Simulation summary

rhombohedral UCr4Se8 [R-3m, No. 166] was studied in DFT (r2SCAN), where its total magnetic moment equals 14.00 μB per formula unit.

CaAg2V4O12 [P4/nbm] was studied in r2SCANh, where its total magnetic moment equals 0.00 μB per formula unit.

MnCoPt6 [Pmm2] was studied in DFT (PBEsol) (remark: another spin order may be lower), where its total magnetic moment equals 7.07 μB per formula unit.

orthorhombic Ni2Hf2Mg3 [Cmmm, No. 65] was studied in DFT (r2SCAN), where its total magnetic moment equals 0.00 μB per formula unit.

Within DFT (r2SCAN), tetragonal Zn2CuFe [P4/mmm, No. 123] is found to have a total magnetic moment of 0.00 μB per formula unit.

orthorhombic NiCoCa2Si6 [Amm2, No. 38] was studied in DFT (r2SCAN) (remark: the magnetic order is undecided), where its total magnetic moment equals 0.00 μB per formula unit.

Within DFT (r2SCAN), monoclinic Mn15Cs4S21 [C2/m, No. 12] is found to have a total magnetic moment of 0.00 μB per formula unit.

Within vdW-DF3-opt2, triclinic tantalum trisulfide [P-1, No. 2] is found to have a total magnetic moment of 0.00 μB per formula unit.

Within hybrid DFT (HSE06), cubic MnVRb2F6 [Fm-3m, No. 225] is found to have a total magnetic moment of 2.0 μB per formula unit.

monoclinic Cr5TlTe8 [C2/m, No. 12] was studied in r2SCAN+rVV10, where its total magnetic moment equals 15.00 μB per formula unit.

Within DFT (r2SCAN), tetragonal AuPdMn2 [I4/mmm, No. 139] is found to have a total magnetic moment of 0.00 μB per formula unit.

monoclinic Ga3RbS5 [P21/c, No. 14] was studied in r2SCAN+rVV10, where its total magnetic moment equals 0.00 μB per formula unit.